First-principles data

Crystal & Space group & System & Functional & Remark & Result \\
\hline
Pt$_{3}$Se$_{4}$Te$_{2}$ & P3m1 & - & r²SCAN+D3(BJ) & - & average volume per atom 22 Å3/atom \\
niobium carbide (100) deposited on titanium carbide (100) & - & - & r²SCAN+rVV10 & - & separation work 4.12 J/m^2; shortest interatomic distance across the interface 2.17 Å; contact potential difference Φ(NbC) − Φ(TiC) -0.771 eV \\
CuAlTiSe$_{4}$ & I$\bar{4}$ & - & CAM-B3LYP & - & calculated E$_{g}$ (direct) 5.143 eV; median optical transition energy 8.365 eV \\
CdInAsTe & Pmn21 & - & r²SCAN+rVV10 & - & bulk modulus B$_{0}$ 50 GPa \\
Ca$_{3}$B$_{2}$N$_{4}$ & Pnnm & - & r²SCAN with spin–orbit coupling & - & VB spin splitting 0.00 meV; valence-band linear Rashba/Dresselhaus spin-splitting coefficient 0.00 eV Å; magnitude of the conduction-band spin splitting 0.00 meV; conduction-band spin-splitting constant α 0.00 eV Å \\
PtBe$_{5}$ & F$\bar{4}$3m & - & HSE06 with spin–orbit coupling & - & undoped thermopower S at 300 K with relaxation time inversely proportional to the DOS 400 μV K⁻¹; undoped thermopower S at 600 K with relaxation time inversely proportional to the DOS 262 μV K⁻¹; undoped thermopower S at 900 K with relaxation time inversely proportional to the DOS 194 μV K⁻¹ \\
CaTi$_{2}$O$_{5}$ & Pbam & Li incorporated on the Ca sublattice & DD-RSH-CAM & further charges may be stable & E(+3/0) - E$_{VBM}$ 1.67 eV; E$_{CBM}$ - E(+3/0) 3.85 eV; E(0/−1) - E$_{VBM}$ 1.82 eV; E$_{CBM}$ - E(0/−1) 3.70 eV \\
YSCl & Pmmn & - & r²SCAN+rVV10 & - & average volume per atom 26 Å3/atom \\
Ni$_{3}$Ge (100) deposited on dimolybdenum boride (001) & - & - & r²SCAN+rVV10 & - & separation work 6.66 J/m^2; shortest interatomic distance across the interface 2.08 Å; contact potential difference Φ(Ni$_{3}$Ge) − Φ(Mo$_{2}$B) 0.06 eV \\
ZrNiAl-type ScRuSi & - & - & r2SCAN & - & electronic density of states at the Fermi level N(E$_{F}$) 0.21 per eV per atom \\
TmMn$_{6}$Ge$_{6}$ & P6/mmm & - & r2SCAN & - & mean Bader effective charge Q$_{B}$ of Tm 1.56 e; mean Bader effective charge Q$_{B}$ of Mn 0.26 e; mean Bader effective charge Q$_{B}$ of Ge -0.52 e \\
Hf3Cu4Si4 & Immm & - & r2SCAN & - & percent a-axis strain at 1% volumetric strain 0.30; per cent change in b-axis length for a unit-cell volume change of 1 per cent 0.38; Δc/c$_{0}$ in percent at a ΔV/V$_{0}$ of 1% 0.32 \\